Simulation summary

crystal, symmetry, method, Bader partial charge averaged over Ba sites [e], Bader partial charge averaged over Ca sites [e], Bader partial charge averaged over Au sites [e], Bader partial charge averaged over Ge sites [e]
Ba₂CaAu₄Ge₃, "P4̄m2, #115", r2SCAN, 1.30, 1.36, -0.89, -0.13